Simulation summary

crystal  symmetry  theory  ΔH_f [eV atom⁻¹]
tetragonal HgZn3Se4  I-42m  r2SCAN+rVV10  -0.7